The Zn_{Ga}–W_{In} complex in IGZO in P2/m, No. 10 (alloy with ordered site occupancy) was studied in hybrid DFT (HSE06), where its pairing energy (W_{In}[2+] + Zn_{Ga}[1−] ⇌ (W_{In}–Zn_{Ga})[1+], energy released on pairing) equals 0.63 eV and its pairing energy (W_{In}[1+] + Zn_{Ga}[1−] ⇌ (W_{In}–Zn_{Ga})[0], energy released on pairing) equals 0.32 eV.

Nb4Co3NiSn4 in P-43m, No. 215 was studied in DFT (r2SCAN), where its mean atomic volume equals 17.5 Å³/atom.

BiAsSe3 in P2_1/m, No. 11 was studied in r²SCAN+SOC (remark: The undoped crystal's own electrons and holes change the coefficient by 10 μV/K or more up to 10¹⁹ per cm³ at 600 K and up to 10²⁰ at 900 K, and the second set's often at heavier doping and lower temperature too. Those values hang on the gap, and on giving electrons and holes the same relaxation time. r2SCAN usually makes a gap too narrow. HSE06 gives these bands a gap of 0.67 eV), where its σ/τ (no doping, third principal direction, T = 300 K) equals 0.00014 ×10¹⁸ per Ω m s, its σ/τ (no doping, third principal direction, T = 600 K) equals 0.024 ×10¹⁸ per Ω m s and its σ/τ (no doping, third principal direction, T = 900 K) equals 0.17 ×10¹⁸ per Ω m s.

NbSi2C3 in Imm2 was studied in PET-OMat-S (machine-learned potential) (remark: without LO-TO splitting), where its highest Γ-point phonon frequency equals 750 1/cm.